Calculated properties

We ran DFT-r2SCAN on intermetallic Zr3Pt3In2Al (Amm2) and found that its field gradient Vzz (In) is 6.06 ×10²¹ V/m², its field gradient's asymmetry (In) is 0.83, its quadrupole coupling size (In) is 113 MHz, its highest NQR line (In) is 17.8 MHz, its field gradient Vzz (Al) is 0.46 ×10²¹ V/m² and its field gradient's asymmetry (Al) is 0.16.